Simulation summary

Within DFT (r2SCAN), Pb₂ZrTiO₆ (P4/mmm, tetragonal) is found to have a unit cell volume (10 atoms) of 133.7 Å³. BiAlO3 (R3m) was studied in DFT-PBE, where its unit cell volume (hexagonal axes) equals 173.1 Å³, its number of atoms in the cell equals 15 and its volume per atom equals 11.54 Å³. Within DFT (r2SCAN), Ca₃La₂Ge₃ (Cmcm, orthorhombic) is found to have a unit cell volume (32 atoms) of 932.5 Å³ and a volume per atom of 29.14 Å³. TaW₂Nb (Pmmm, orthorhombic) was studied in DFT-PBE, where its unit cell volume equals 68.12 Å³ and its number of formula units Z equals 1.